DFT results

## orthorhombic CdP$_2$
r²SCAN results
rms displacement along one axis at 298 K (Cd): 0.110 Å
rms displacement along one axis at 298 K (P): 0.094 Å

## Co$_2$Mn$_3$O$_8$ in Pmn2$_1$, no. 31
r2SCAN+U results
rms displacement along one axis at 298 K (Co): 0.068 Å
rms displacement along one axis at 298 K (Mn): 0.057 Å
rms displacement along one axis at 298 K (O): 0.071 Å

## olivine-type Na$_2$ZnCl$_4$
r²SCAN results
rms displacement along one axis at 298 K (Na): 0.175 Å
rms displacement along one axis at 298 K (Zn): 0.153 Å
rms displacement along one axis at 298 K (Cl): 0.163 Å

## Ba3Nb2O7 in I4/mmm
r²SCAN results
rms displacement along one axis at 298 K (Ba): 0.080 Å
rms displacement along one axis at 298 K (Nb): 0.057 Å
rms displacement along one axis at 298 K (O): 0.083 Å